Computed values

TaBeP (Pnma, orthorhombic) / r2SCAN / conventional cell volume (Z = 4) 149.9 Å³ / volume per atom 12.49 Å³
lithium bromosodalite (Li$_4$Al$_3$Si$_3$O$_{12}$Br) / r2SCAN+rVV10 / conventional cell volume 602.1 Å³ / number of formula units Z 2
Ta$_3$WAl$_{12}$ (Immm, orthorhombic) / r2SCAN / conventional cell volume 493.2 Å³ / number of formula units Z 2
chalcopyrite MgGeP$_2$ / HSE06 / conventional cell volume 352.6 Å³ / number of formula units Z 4
CuPbSeF (P4/nmm, tetragonal) / PET-MAD-S 1.6 (machine-learned potential) / conventional cell volume 147.8 Å³ / number of atoms in the cell 8
Mg$_2$CuGaTe$_4$ (I$\bar{4}$2m, tetragonal) / r2SCAN / conventional cell volume (16 atoms) 487.5 Å³
Mg$_2$Ge$_2$Sb$_3$P (C2, monoclinic) / MACE-MPA-0 (machine-learned potential) / conventional cell volume 464.5 Å³ / number of atoms in the cell 16
LaZnAl (C2/m, monoclinic) / r2SCAN / conventional cell volume 277.0 Å³ / number of formula units Z 4 / volume per atom 23.08 Å³
Si$_5$C$_4$Ge (P3m1, trigonal) / r2SCAN+rVV10 / conventional cell volume 126.4 Å³ / number of formula units Z 1
SnMg$_5$Se$_4$Te$_2$ (P3m1, trigonal) / HSE06 / conventional cell volume 364.5 Å³ / number of formula units Z 1
Cd$_4$Zn$_2$STe$_5$ (P3m1, trigonal) / r2SCAN+D3(BJ)-ATM / conventional cell volume 371.3 Å³ / number of formula units Z 1
Ru$_2$ZrIn (Fm$\bar{3}$m, cubic) / r2SCAN / conventional cell volume 268.5 Å³ / number of formula units Z 4 / volume per atom 16.78 Å³